crystal  symmetry  method  remark  result  experiment
SrBi(CO3)2  C2/c  r2SCAN  -  formation enthalpy -1.83 eV atom⁻¹  -
Ba2YMn3O8  P4/mmm  r2SCAN+U  -  mean atomic volume 12.8 Å³/atom  -
Na3Cr2TiS6  C2/m  r2SCAN  -  antiferromagnetic ordering temperature 53 K; T_ord (mean field) 102 K; Curie–Weiss temperature 55 K; bandwidth of spin-wave excitations 39 meV  -
Ba3Sc2MoO9  P-3m1  r2SCAN  -  in-plane (ab) hole effective mass 1.9 m0; hole mass parallel to the c-axis 5.1 m0  -
Cs2PaOCl5  I4mm  r2SCAN shifted to the HSE06 gap + spin-orbit coupling  -  index of refraction at 589 nm for light polarized perpendicular to the c-axis 1.71; index of refraction for c-polarized light (589 nm) 1.72  -
PrBi2O4Br  P4/mmm  r2SCAN  -  ΔE(VB1–VB2) 0.56 eV  -
Ba4Ag3Ge20  Pm-3n  HSEsol  perhaps far from converged in the k-mesh  Debye temperature θD 246 K  Debye temperature 240 K (type-I clathrate, diffraction, single-crystal XRD ADPs)
Ti2VMo2  R-3m  LDA  -  DOS within ~0.2 eV of EF 1.294 states/eV per atom  -